Simulation summary

RaAcPt2 [No. 11] | r²SCAN | total magnetic moment: 0.00 μB per formula unit
RhCuAg4 [No. 47] | HSE (remark: another spin order may be lower) | net moment: 0.96 μB/formula unit
Hf4VS6Se4 [P3m1] | LDA (remark: another spin order may be lower) | total magnetic moment: 1.05 μB per formula unit
Mg16Sn16SbP31 [No. 5] | r²SCANh | total spin moment per formula unit: 0.00 μB
Sr2GdRuO6 [No. 12] | r²SCAN | magnetic moment per formula unit: 0.00 μB
Zr2BeSi3 [P-6m2] | r²SCAN | total spin moment: 0.00 μB/formula unit
RbSnBr3 [No. 62] | r²SCAN+rVV10 | total spin moment: 0.00 μB/formula unit
Y3TiO [No. 221] | LDA | total spin moment: 0.00 μB per formula unit
Sc2ZrIn [No. 123] | r²SCAN | magnetic moment: 2.38 μB per formula unit
Ti4SiC3 [No. 194] | r²SCAN | net magnetic moment: 0.00 μB per formula unit
Ni8CN [No. 123] | GGA-PBEsol (remark: another spin order may be lower) | magnetic moment per formula unit: 2.16 μB
La2GeS5 [P21/c] | r²SCAN | total spin moment: 0.00 μB/formula unit
K3Pd7B2 [No. 166] | r²SCAN | total spin moment: 0.00 μB/formula unit
SmRu2Si2 [No. 139] | r²SCAN (remark: 4f moments left out) | net magnetic moment: 0.00 μB/formula unit
HfNi6Ge4 [No. 187] | r²SCAN | magnetic moment per formula unit: 0.00 μB
BaMg4Cd4 [No. 139] | r²SCAN+rVV10 | net moment per formula unit: 0.00 μB